r²SCAN predicts that CdPbAsSb (I2_12_12_1) has a unit cell volume (16 atoms) of 531.4 Å³.
optB86b-vdW gives Sn3Te4 (R-3m) a volume of the unit cell (hexagonal axes) of 671.8 Å³ and a number of atoms in the cell of 21.
PET-OMAD-S (machine-learned potential) predicts that YGa2 (Cmcm) has a volume of the unit cell (12 atoms) of 246.8 Å³.
revPBE+D3 predicts that Heusler Rh2CuSn (Fm-3m) has a unit cell volume of 227.8 Å³ and a number of formula units Z of 4.
PET-OMat-S (machine-learned potential) gives LuRu (Pm-3m) a unit cell volume (Z = 1) of 36.90 Å³.
r²SCAN predicts that LiScMg2 (Fm-3m) has a unit cell volume (Z = 4) of 353.3 Å³ and a volume per atom of 22.08 Å³.
PBE predicts that MgV7H8 (Fm-3m) has a conventional cell volume (Z = 4) of 505.6 Å³ and a volume per atom of 7.900 Å³.
PBEsol gives CaAg2 (Imma) a volume of the conventional unit cell (Z = 4) of 267.8 Å³.
optPBE-vdW gives K2LiInF6 (Fm-3m) a conventional cell volume of 578.9 Å³ and a number of atoms in the cell of 40.
r²SCAN predicts that ScTiAl2 (P4/mmm) has a volume of the conventional unit cell of 71.40 Å³ and a number of formula units Z of 1.
HSE06 predicts that YScCSe (P6_3mc) has a volume of the conventional unit cell (Z = 2) of 145.6 Å³ and a volume per atom of 18.20 Å³.
r²SCAN gives CrTiO4 (Cmmm) a unit cell volume of 119.8 Å³ and a number of atoms in the cell of 12.
r2SCAN+U predicts that Co3Mn4O8 (R-3m) has a cell volume V (hexagonal axes) of 481.5 Å³ and a number of atoms in the cell of 45.
RPBE predicts that diamond cubic Si has a cell volume (8 atoms) of 167.0 Å³.
r²SCAN gives Ti2RuFeO6 (Cm) a cell volume (Z = 2) of 282.4 Å³ and a volume per atom of 14.12 Å³.
r²SCAN gives Sr2CuZn4Ga3 (P-4m2) a unit cell volume of 198.0 Å³ and a number of atoms in the cell of 10.
PBEsol gives BaAl2Si2 (I4/mmm) a conventional cell volume (Z = 2) of 212.2 Å³ and a volume per atom of 21.22 Å³.
PBE+D3(BJ) predicts that AuAg2Sn3 (Cmmm) has a cell volume (12 atoms) of 260.1 Å³.
PBEsol predicts that VPd2Zn (P4/mmm) has a unit cell volume (4 atoms) of 54.69 Å³.
r²SCAN gives h-ZrRuP a volume of the unit cell of 137.0 Å³ and a number of atoms in the cell of 9.
PET-MAD (a learned potential that was trained on r2SCAN), at its own relaxed structure and not DFT's gives tetragonal LaC2 (I4/mmm) a unit-cell volume (6 atoms) of 103.3 Å³ and a volume per atom of 17.22 Å³.
r²SCAN predicts that Y4Ir2Cu (R-3m) has a unit cell volume (hexagonal axes) of 475.6 Å³ and a number of formula units Z of 3.
r²SCAN gives ScInSeS (R3m) a volume of the conventional unit cell (hexagonal axes) of 293.5 Å³ and a number of atoms in the cell of 12.
PBEsol gives HfNbTiN3 (I4mm) a cell volume of 126.3 Å³ and a number of atoms in the cell of 12.